Computed values

When tetragonal Cu₂InGaTe₄ [I4̄, tetragonal] (temperature: 600, bands: hse06, carriers: holes, doping: 19) is calculated with r2SCAN's bands fitted to HSE06's (without spin-orbit coupling), the electronic gap of the bands employed (HSE06 hybrid functional) is 1.23 eV.